- Lu3YO6 (R-3), site: Y2: r2SCAN+U ΔSCF, scaled to measurement predicted lowest Ce³⁺ 4f → 5d excitation energy 2.54 eV
- Lu₂OCl₄ (P4₂/n, tetragonal): r2SCAN+U ΔSCF, scaled to measurement predicted lowest Ce³⁺ 4f → 5d excitation energy 3.57 eV